Computed values

At the DFT-PBEsol level, MgZnRb2F6 [#225] shows an atomic volume of 13.6 Å^3/atom. At the DFT-r2SCAN level, AuZnIn2 [Amm2] shows an atomic volume of 20.8 Å^3/atom.